orthorhombic RbNiPaSe3 (space group No. 63); r²SCAN+rVV10 shifted to the HSE06 gap; refractive index at long wavelengths: 2.90; electronic permittivity: 8.41; refractive index at 589 nm: 3.56; birefringence at long wavelengths: 0.775; birefringence at 589 nm: 1.325; onset of direct absorption at 1 per μm: 1.46 eV
hexagonal BaAsN (space group No. 187); r²SCAN+rVV10 shifted to the HSE06 gap; refractive index at long wavelengths: 3.83; electronic permittivity: 14.6; refractive index at 589 nm: 2.17; birefringence at long wavelengths: 0.766; birefringence at 589 nm: 0.358; onset of direct absorption at 1 per μm: 0.81 eV
Pb3Bi2Se2S4 (space group R-3m); r²SCAN shifted to the HSE06 gap + SOC; refractive index at long wavelengths: 4.31; electronic permittivity: 18.6; refractive index at 589 nm: 4.69; birefringence at long wavelengths: 0.239; birefringence at 589 nm: 0.237; onset of direct absorption at 1 per μm: 0.57 eV
rhombohedral Zn5Co19O32 (space group No. 160); r²SCAN+U shifted to the HSE06 gap; refractive index at long wavelengths: 2.35; electronic permittivity: 5.53; refractive index at 589 nm: 2.47; birefringence at long wavelengths: 0.001; birefringence at 589 nm: 0.002; Abbe number: 14
triclinic Mg2MnMoO6 (space group No. 1); r²SCAN+U shifted to the HSE06 gap; refractive index at long wavelengths: 2.52; electronic permittivity: 6.36; refractive index at 589 nm: 2.50; birefringence at long wavelengths: 0.288; birefringence at 589 nm: 0.782; onset of direct absorption at 1 per μm: 1.31 eV
rhombohedral Sr2Am(PO4)2 (space group No. 166); r²SCAN shifted to the HSE06 gap; refractive index at long wavelengths: 1.80; electronic permittivity: 3.25; refractive index at 589 nm: 1.85; birefringence at long wavelengths: 0.006; birefringence at 589 nm: 0.017; onset of direct absorption at 1 per μm: 2.83 eV
monoclinic SnGe4O9 (space group No. 5); r²SCAN shifted to the HSE06 gap; refractive index at long wavelengths: 1.90; electronic permittivity: 3.60; refractive index at 589 nm: 1.94; birefringence at long wavelengths: 0.053; birefringence at 589 nm: 0.057; Abbe number: 30
cubic Fr2NaScBr6 (space group No. 225); r²SCAN+rVV10 shifted to the HSE06 gap; refractive index at long wavelengths: 1.82; electronic permittivity: 3.31; refractive index at 589 nm: 1.86; Abbe number: 28; onset of direct absorption at 1 per μm: 4.68 eV; computed onset above band gap: 0.14 eV
tetragonal RbLiMgPo2 (space group No. 119); r²SCAN+rVV10 shifted to the HSE06 gap; refractive index at long wavelengths: 2.40; electronic permittivity: 5.76; refractive index at 589 nm: 2.70; birefringence at long wavelengths: 0.038; birefringence at 589 nm: 0.148; onset of direct absorption at 1 per μm: 2.19 eV
tetragonal Ce2Fe2O5S2 (space group No. 139); r²SCAN shifted to the HSE06 gap; refractive index at long wavelengths: 3.03; electronic permittivity: 9.20; refractive index at 589 nm: 3.04; birefringence at long wavelengths: 0.187; birefringence at 589 nm: 0.753; onset of direct absorption at 1 per μm: 1.39 eV
orthorhombic RbTlSnS3 (space group No. 63); r²SCAN+rVV10 shifted to the HSE06 gap; refractive index at long wavelengths: 2.37; electronic permittivity: 5.61; refractive index at 589 nm: 2.59; birefringence at long wavelengths: 0.052; birefringence at 589 nm: 0.058; onset of direct absorption at 1 per μm: 2.48 eV
monoclinic K2Tc3Se6 (space group No. 15); r²SCAN shifted to the HSE06 gap; refractive index at long wavelengths: 3.07; electronic permittivity: 9.40; refractive index at 589 nm: 3.91; birefringence at long wavelengths: 0.125; birefringence at 589 nm: 0.502; onset of direct absorption at 1 per μm: 1.79 eV
monoclinic Ba2CdNpO6 (space group No. 14); r²SCAN shifted to the HSE06 gap; refractive index at long wavelengths: 2.08; electronic permittivity: 4.31; refractive index at 589 nm: 2.13; birefringence at long wavelengths: 0.017; birefringence at 589 nm: 0.018; Abbe number: 26
trigonal Ac2PH2Br (space group No. 164); r²SCAN shifted to the HSE06 gap; refractive index at long wavelengths: 2.56; electronic permittivity: 6.54; refractive index at 589 nm: 2.81; birefringence at long wavelengths: 0.068; birefringence at 589 nm: 0.087; onset of direct absorption at 1 per μm: 2.68 eV
monoclinic RaTe2 (space group No. 15); r²SCAN+rVV10 shifted to the HSE06 gap; refractive index at long wavelengths: 3.18; electronic permittivity: 10.1; birefringence at long wavelengths: 1.889; birefringence at 589 nm: 0.509; onset of direct absorption at 1 per μm: 1.29 eV
triclinic ZnInBr3 (space group No. 1); r²SCAN+rVV10 shifted to the HSE06 gap; refractive index at long wavelengths: 2.07; electronic permittivity: 4.28; refractive index at 589 nm: 2.16; birefringence at long wavelengths: 0.067; birefringence at 589 nm: 0.080; Abbe number: 16
monoclinic Sr6Y2Ga4O15 (space group No. 5); r²SCAN shifted to the HSE06 gap; refractive index at long wavelengths: 1.81; electronic permittivity: 3.28; refractive index at 589 nm: 1.84; birefringence at long wavelengths: 0.021; birefringence at 589 nm: 0.022; Abbe number: 44
KLiMn2F6 (space group R3); r²SCAN+U shifted to the HSE06 gap; refractive index at long wavelengths: 1.46; electronic permittivity: 2.15; refractive index at 589 nm: 1.47; birefringence at long wavelengths: 0.002; birefringence at 589 nm: 0.002; Abbe number: 73
triclinic Rb2TiSeS2 (space group No. 2); r²SCAN+rVV10 shifted to the HSE06 gap; refractive index at long wavelengths: 2.05; electronic permittivity: 4.21; refractive index at 589 nm: 2.20; birefringence at long wavelengths: 0.246; birefringence at 589 nm: 0.309; onset of direct absorption at 1 per μm: 2.44 eV
hexagonal BaMgSn (space group No. 194); r²SCAN shifted to the HSE06 gap; refractive index at long wavelengths: 4.29; electronic permittivity: 18.4; refractive index at 589 nm: 2.74; birefringence at long wavelengths: 0.184; birefringence at 589 nm: 0.948; onset of direct absorption at 1 per μm: 0.57 eV
triclinic SbBO3 (space group No. 2); r²SCAN+rVV10 shifted to the HSE06 gap; refractive index at long wavelengths: 1.96; electronic permittivity: 3.83; refractive index at 589 nm: 2.01; birefringence at long wavelengths: 0.153; birefringence at 589 nm: 0.181; Abbe number: 26
C11H12ClNO4S (space group P-1); r²SCAN+rVV10 shifted to the HSE06 gap; refractive index at long wavelengths: 1.81; electronic permittivity: 3.28; refractive index at 589 nm: 1.88; birefringence at long wavelengths: 0.431; birefringence at 589 nm: 0.535; Abbe number: 15
SrPbCdO2Br2 (space group Cm); r²SCAN shifted to the HSE06 gap; refractive index at long wavelengths: 2.05; electronic permittivity: 4.19; refractive index at 589 nm: 2.11; birefringence at long wavelengths: 0.045; birefringence at 589 nm: 0.049; Abbe number: 21
orthorhombic KSF5 (space group No. 62); r²SCAN shifted to the HSE06 gap; refractive index at long wavelengths: 1.50; electronic permittivity: 2.26; refractive index at 589 nm: 1.51; birefringence at long wavelengths: 0.120; birefringence at 589 nm: 0.127; Abbe number: 57